Simulation summary

| Compound | Symmetry | Theory | Result |
|---|---|---|---|
| AuBiAs | P3m1 | r2SCAN | hull distance 84 meV/atom; E_coh 2.80 eV/atom; density of states at the Fermi energy 0.48 per eV per atom; unenhanced Sommerfeld coefficient γ 3.42 mJ/(mol K²); ρ_calc 11.3 g/cc; ΔEf with SOC 0.066 eV/atom |
| Ni2InSn | Pmmn | r2SCAN | hull distance 107 meV/atom; E_coh 3.88 eV/atom; density of states at the Fermi energy 0.48 per eV per atom; unenhanced Sommerfeld coefficient γ 4.48 mJ/(mol K²); ρ_calc 8.50 g/cc; ΔEf with SOC -0.136 eV/atom |
| Mg2Ir5BeB2 | P4/mbm, #127 | r2SCAN | hull distance 0.0 meV/atom; E_coh 6.08 eV/atom; density of states at the Fermi energy 0.35 per eV per atom; unenhanced Sommerfeld coefficient γ 8.3 mJ/(mol K²); ρ_calc 14.15 g/cc; ΔEf with SOC -0.538 eV/atom |
| La12InGa5 | Immm, #71 | r2SCAN | hull distance 36 meV/atom; E_coh 4.01 eV/atom; density of states at the Fermi energy 0.87 per eV per atom; unenhanced Sommerfeld coefficient γ 36.9 mJ/(mol K²); ρ_calc 6.07 g/cc |
| MoRh3Al2 | P4/mmm, #123 | r2SCAN | hull distance 33 meV/atom; E_coh 5.67 eV/atom; density of states at the Fermi energy 0.29 per eV per atom; unenhanced Sommerfeld coefficient γ 4.08 mJ/(mol K²); ρ_calc 9.32 g/cc |
| Hf2AlSi | Amm2 | r2SCAN | hull distance 51 meV/atom; E_coh 5.91 eV/atom; density of states at the Fermi energy 0.47 per eV per atom; unenhanced Sommerfeld coefficient γ 4.40 mJ/(mol K²); ρ_calc 9.52 g/cc; ΔEf with SOC -0.669 eV/atom |
| TiPd3Al2 | P4/mmm, #123 | r2SCAN | hull distance 31 meV/atom; E_coh 4.82 eV/atom; density of states at the Fermi energy 0.57 per eV per atom; unenhanced Sommerfeld coefficient γ 8.04 mJ/(mol K²); ρ_calc 7.94 g/cc |
| ZnMn4Se8 | F-43m | r2SCAN | hull distance 22 meV/atom; E_coh 3.38 eV/atom; density of states at the Fermi energy 0.34 per eV per atom; unenhanced Sommerfeld coefficient γ 10.4 mJ/(mol K²); ρ_calc 5.35 g/cc |
| Ca2Ni2Si | C2/c, #15 | r2SCAN | hull distance 19 meV/atom; E_coh 4.05 eV/atom; density of states at the Fermi energy 0.51 per eV per atom; unenhanced Sommerfeld coefficient γ 6.00 mJ/(mol K²); ρ_calc 4.03 g/cc |
| Nb2Te3 | P21/m, #11 | r2SCAN | hull distance 32 meV/atom; E_coh 4.46 eV/atom; density of states at the Fermi energy 0.42 per eV per atom; unenhanced Sommerfeld coefficient γ 5.00 mJ/(mol K²); ρ_calc 7.48 g/cc; ΔEf with SOC -0.516 eV/atom |
| ScRuPdZn | Pmmm, #47 | r2SCAN | hull distance 6 meV/atom; E_coh 4.57 eV/atom; density of states at the Fermi energy 0.37 per eV per atom; unenhanced Sommerfeld coefficient γ 3.44 mJ/(mol K²); ρ_calc 8.79 g/cc |
| MnNi3Al4 | Pmmm | r2SCAN | hull distance 46 meV/atom; E_coh 4.49 eV/atom; density of states at the Fermi energy 0.41 per eV per atom; unenhanced Sommerfeld coefficient γ 7.76 mJ/(mol K²); ρ_calc 5.79 g/cc |